Simulation summary

Cd₄Se₃S (space group Pmn2₁), sulfur self-interstitial (Sᵢ)
functional: r2SCAN+rVV10 with HSE06 band edges
(+1/0) CTL above the VBM: 0.39 eV
(+1/0) CTL below the CBM: 1.33 eV